Computed values

| Formula | Symmetry | Method | Computed DD-RSH-CAM minimum direct gap minus fundamental gap [eV] |
|---|---|---|---|
| ordered Mg0.75Hg0.25Se | P-43m, No. 215 | DD-RSH-CAM with spin-orbit coupling | 0.00 |
| ordered Hg0.5Cd0.5Te | Pbam, No. 55 | DD-RSH-CAM with spin-orbit coupling | 0.00 |
| ZnAlON | Pmc2_1, No. 26 | DD-RSH-CAM with spin-orbit coupling | 0.47 |
| antifluorite dicalcium germanide | - | DD-RSH-CAM with spin-orbit coupling | 0.03 |